First-principles data

Compound & Symmetry & Case & Functional & Remark & Result \\
\hline
C2H2N8O3Pb & C2/c & - & r²SCAN+rVV10 & - & 2p orbital population per O atom (occupied states) 4.7; mean energy of the filled oxygen 2p states measured from the valence band edge -3.53 eV; 2p orbital population per N atom (occupied states) 2.9; mean energy of the filled nitrogen 2p states measured from the valence band edge -4.53 eV; 1s orbital population per H atom (occupied states) 0.4; mean energy of the filled hydrogen 1s states measured from the valence band edge -7.11 eV \\
Cu2(AsO4)Cl & P21/m & - & r2SCAN & - & rms vibrational amplitude of Cu in the a direction at 298 K 0.106 Å; rms displacement of Cu along the b axis at 298 K 0.099 Å; u$_{rms}$ of Cu along c at 298 K 0.095 Å; rms vibrational amplitude of As in the a direction at 298 K 0.088 Å; rms displacement of As along the b axis at 298 K 0.078 Å; u$_{rms}$ of As along c at 298 K 0.066 Å \\
ordered Hf$_{0.5}$Ti$_{0.5}$Ru & Fm-3m & +2.4% biaxial (001) strain at constant perpendicular cell length & HSE06 & - & lowest Γ-point phonon frequency excluding acoustic modes (imaginary reported as negative) 161.9 cm^-1 \\
CsCuAl$_3$Si & P4/nmm & - & r²SCAN+rVV10 & - & formation energy per atom -0.2 eV per atom \\
4H-SiC & P63mc & C on Si's site next to interstitial C & HSE06 & - & total magnetization for charge state q = +2 0 Bohr magnetons; total magnetization for charge state q = +1 1 Bohr magnetons; total magnetization for charge state q = -1 1 Bohr magnetons \\
La$_2$Ni$_3$Zn$_2$ & C2/m & - & r2SCAN & - & N_5d(E$_F$) of La in states/(eV·La atom) 0.67; N_4f(E$_F$) of La in states/(eV·La atom) 0.068; N_3d(E$_F$) of Ni in states/(eV·Ni atom) 0.30; N_3d(E$_F$) of Zn in states/(eV·Zn atom) 0.010 \\
KBBr3 & P21/c & - & r²SCAN+rVV10 & - & calculated minimum direct energy gap 4.91 eV \\
BePbN2 & I-42d & - & RPA@r²SCAN & - & formation energy per atom 0.1 eV per atom \\
PtNi7 & P-6m2 & - & r2SCAN & - & mean atomic volume 11 Å3/atom \\
cubic InP(111)B/cubic AlAs(111)A interface, coincidence cell 3 & - & - & r²SCAN+rVV10 with dielectric-dependent hybrid r²SCAN band edges & not checked against measurements & valence-band edge of InP above that of AlAs 0.18 eV; conduction-band edge of InP above that of AlAs -0.52 eV \\
CuTiF6 & P-1 & - & r²SCAN+rVV10 & - & elongation of the equilibrium morphology 1.113; flatness of the equilibrium crystal habit 1.07; fractional area of the dominant set of symmetry-equivalent faces on the Wulff polyhedron 32 %; Wulff-averaged surface energy 0.36 J/m²; formation energy at a particle size of 5 nm -2.962 eV per atom; sphericity of the equilibrium crystal shape 0.85 \\
Tl$_3$Bi$_3$NpS$_8$ & R-3m & - & r²SCAN+rVV10 & - & formation energy per atom -0.8 eV per atom \\